DFT results

Q: What does LDA give for Li2PtAl (F-43m)?
A: The unit-cell volume is 210.3 Å³ and the number of formula units Z is 4.

Q: What does r²SCAN give for monoclinic ordered Al₀.₅In₀.₅N (Cm, monoclinic)?
A: The unit cell volume (16 atoms) is 205.1 Å³.

Task: estimate the vdW-DF3-opt2 result for CsGeO6Br (P312).
Answer: volume of the unit cell 144.0 Å³ and number of atoms in the cell 9

Q: What does GGA-PBE give for orthorhombic Ta₃HfSi₄ (Pmm2, orthorhombic)?
A: The cell volume is 132.1 Å³ and the number of atoms in the cell is 8.